Calculated properties

Nb3Mn8Zn (Cm, monoclinic) was studied in r2SCAN meta-GGA, where its volume dependence of the magnetic moment, ∂ln m/∂ln V equals 1.79 and its B equals 89.8 GPa.

Within r2SCAN meta-GGA, Y2ScZn (P4mm, tetragonal) is found to have a volume dependence of the magnetic moment, ∂ln m/∂ln V of -0.28 and a B of 51.3 GPa.

Cr2C (Pnnm) was studied in r2SCAN meta-GGA, where its volume dependence of the magnetic moment, ∂ln m/∂ln V equals 2.48 and its B equals 124 GPa.

Fe3Ni2 (Immm) was studied in r2SCAN meta-GGA, where its volume dependence of the magnetic moment, ∂ln m/∂ln V equals 0.52.

Within r2SCAN meta-GGA, Sc2TiAlO (P4/mmm, tetragonal) is found to have a volume dependence of the magnetic moment, ∂ln m/∂ln V of 1.97 and a B of 114 GPa.